First-principles data

## half-Heusler NbIrGe (F-43m)
DFT-r2SCAN results
remark: signs depend on the cell's orientation
piezoelectric modulus d14: -1.3 pC/N

## BaMg2P2(0001)/ZnTe(110), lattice match 4
r²SCAN+rVV10 results
separation work: 0.448 J/m2
closest atomic contact across the interface: 2.31 Å
interfacial dipole: -0.958 eV

## KCe2S4 (Fd-3m)
r²SCAN+rVV10 results
closest Ce–S contact distance: 2.79 Å
closest K–S contact distance: 2.99 Å

## Sc2Pd4GaAl (P-3m1)
DFT-r2SCAN results
real part of the dielectric function at 633 nm: -1.5
imaginary relative permittivity (2nk) at 633 nm: 7.6

## monoclinic Ta2O3(TeO3)2 (P21/c), Ta_Te, 4e site (0.46, 0.06, 0.83)
DFT-HSE06 results
trap level Et − Ev (+/0): 3.19 eV
trap depth Ec − Et (+/0): 1.48 eV
trap level Et − Ev (2-/3-): 4.08 eV
trap depth Ec − Et (2-/3-): 0.60 eV

## orthorhombic RbCuHfSe2S (Cmcm)
DFT-r2SCAN results
√⟨u²⟩ per Cartesian component for Rb at 298 K: 0.134 Å
√⟨u²⟩ per Cartesian component for Cu at 298 K: 0.121 Å
√⟨u²⟩ per Cartesian component for Hf at 298 K: 0.098 Å
√⟨u²⟩ per Cartesian component for Se at 298 K: 0.092 Å
√⟨u²⟩ per Cartesian component for S at 298 K: 0.093 Å

## monoclinic TiPtCu2 (P21/m)
DFT-r2SCAN results
mean atoms-in-molecules (AIM) basin volume for Ti: 9.3 Å³
mean atoms-in-molecules (AIM) basin volume for Pt: 19.3 Å³
mean atoms-in-molecules (AIM) basin volume for Cu: 12.9 Å³

## GaSbO3 (R3m), at 1.5 GPa
DFT-r2SCAN results
lowest optical phonon frequency at Γ (imaginary shown as negative): 190.6 1/cm
orientationally averaged electronic relative permittivity εr,∞: 4.670
long-wavelength refractive index n∞ averaged over polarisation directions: 2.161
optical anisotropy Δn (ne − no): -0.097